{"compound": "Cu2ZnCdGa2S6", "space_group": "P1", "method": "GGA-PBEsol", "cell volume V [Å³]": 232.7, "number of atoms in the cell": 12}